{"formula": "ScHfN₂", "sg": "P4/mmm", "xc": "phonons alone in PBEsol, at 300 K, with spin-orbit coupling", "phonon-limited resistivity at 300 K, with spin-orbit coupling [μΩ cm]": 9.20, "mean free path of electrons at 300 K, with spin-orbit coupling [nm]": 11.9}